DFT results

Task: estimate the r²SCAN result for BeEu2Ge3 (space group P6/mmm, hexagonal).
Answer: cell volume V 256.3 Å³ and number of atoms in the cell 12

Q: What does HSE06 give for Bi3La6PTe2 (space group C2/m, monoclinic)?
A: The cell volume V (Z = 2) is 815.0 Å³ and the volume per atom is 33.96 Å³.

Q: What does r²SCAN give for RbKCaF4 (space group I4mm)?
A: The cell volume V is 265.9 Å³, the number of formula units Z is 2 and the volume per atom is 18.99 Å³.

Task: estimate the r²SCAN result for Pb2Cs2Cl3Br3 (space group Cm, monoclinic).
Answer: cell volume V 777.2 Å³ and number of formula units Z 2